DFT results

r2SCAN meta-GGA run on Pt5Pd5Fe2 (C2/m, no. 12) finished: nearest neighbours (Fe–Pt) = 2.69 Å, nearest neighbours (Fe–Pd) = 2.71 Å, nearest neighbours (Pd–Pt) = 2.71 Å, nearest neighbours (Pt–Pt) = 2.71 Å
r2SCAN meta-GGA run on crystalline ScZrN2 electrode on HfO2, with 7 interfacial O atoms per nm² (remark: a learned potential made the glass) finished: work function of the parted electrode = 5.484 eV
r2SCAN meta-GGA run on Cr5SrSe8 (Cm, no. 8) finished: formation energy = -1.00 eV/atom
r2SCAN meta-GGA run on Sc2Pt2O7 (Fd-3m, no. 227), at 600 K finished: frequency below which heat is carried in 100 nm grains (50%) = 81 cm-1, frequency below which heat is carried in 100 nm grains (90%) = 195 cm-1
r2SCAN+rVV10 with HSE06 band edges run on InCdPS (R3m, no. 160), Li-for-Cd substitution (remark: further charges may be stable) finished: emission width at 300 K (electron capture at charge 0) = 0.42 eV
r2SCAN + spin-orbit coupling run on Co3Si (Pm-3m, no. 221) finished: orbital moments (spins along a, Co) = 0.051 μB
PBEsol+DMFT run on VSSe (Cm) finished: largest lasting moment of a d shell in the paramagnet = 0.525 μB, largest instantaneous moment of a d shell = 1.845 μB, mass enhancement of the quasiparticles = 1.521
r2SCAN meta-GGA run on ordered AgGa0.5Al0.5O2 (P-3m1, no. 164) finished: volume = 11.5 Å³/atom
r2SCAN with HSE06 band edges run on scheelite-type CrSrO4, F-for-O substitution (remark: further charges may be stable) finished: zero phonon line (hole capture at charge 0) = 2.37 eV, relaxation energy (hole capture at charge 0) = 0.98 eV, mean phonon energy (hole capture at charge 0) = 74 meV, lower bound on the Huang Rhys factor (hole capture at charge 0) = 13.2, classical barrier to nonradiative capture (hole capture at charge 0) = 0.49 eV, emission peak if radiative (hole capture at charge 0) = 1.38 eV
r2SCAN meta-GGA run on LiNdP4N8 (Pnma) finished: shear modulus = 103 GPa, Young's modulus = 254 GPa, Poisson ratio = 0.24, density = 4.08 g/cm³, hydrostatic bulk modulus = 163 GPa, universal anisotropy index = 0.17
r2SCAN meta-GGA run on Sn3InIr2Ca2 (Cm, no. 8) finished: states at Fermi level with spin-orbit coupling = 0.39 per eV per atom
r2SCAN meta-GGA run on ordered CoGa0.5Al0.5 (Fm-3m, no. 225) finished: volume = 11.5 Å³/atom
r2SCAN meta-GGA run on Sn6MgBa2 (P-3m1, no. 164) finished: states at the Fermi level per eV per atom of its element (Ba 5d) = 0.31, states at the Fermi level per eV per atom of its element (Sn 5s) = 0.049, states at the Fermi level per eV per atom of its element (Sn 5p) = 0.40
r2SCAN meta-GGA run on TaCu3TeS3 (R3m, no. 160) finished: isochoric specific heat at 298 K = 0.308 J/(g K)
r2SCAN meta-GGA run on Ta3Nb3V2Ir8Ge8 (Pmm2), (010) surface finished: surface energy = 2.49 J/m2
r2SCAN meta-GGA run on MgLa2GeO6 (R-3), +2% uniaxial strain along [11-20] finished: lowest optical phonon at the zone centre (negative if imaginary) = 39.83 cm⁻¹, mean electronic relative permittivity = 4.383, long-wavelength refractive index (mean over directions) = 2.094